DFT results

When Zr6PdAl (I4/mmm) is calculated with r2SCAN, the energy above hull is 88 meV/atom, the cohesive energy is 5.48 eV/atom, the states at Fermi level is 0.88 per eV per atom, the unenhanced Sommerfeld coefficient is 16.56 mJ/(mol K²) and the density is 6.66 g/cm³.